CaZnVF6 in P-31c
functional: r2SCAN+U
calculated direct gap E_g^dir: 2.05 eV

garnet-type Li3Nd3W2O12
functional: DFT (r2SCAN)
bulk/shear modulus ratio: 1.82
longitudinal speed of sound: 5.82 km s⁻¹
transverse elastic wave velocity v_t: 3.27 km s⁻¹
average sound velocity: 3.64 km s⁻¹
θ_D: 471 K
lower limit of lattice thermal conductivity: 1.3 W/m·K

Hg0.3125Mg0.6875Se0.25Te0.75/InxAl1−xSb (x = 0.8125), coherently strained to (110)-oriented Cd0.3125Mg0.6875Te
functional: HSE06 + SOC
remark: this method failed a lab check: barrier for electrons
E_c(In0.8125Al0.1875Sb) - E_c(Hg0.3125Mg0.6875Se0.25Te0.75): -0.101 eV

orthorhombic Ca-Ag-Al compound Ca6Ag5Al in Immm, #71
functional: DFT (r2SCAN)
free-carrier plasma frequency: 4.79 eV
rms band velocity at the Fermi level: 6.11 ×10⁵ m/s
ρ_0λ product: 14.2 ×10⁻¹⁶ Ω m²
min. plasma freq.: 4.11 eV
largest intraband plasma frequency: 5.56 eV
ρλ product along the best axis: 11.0 ×10⁻¹⁶ Ω m²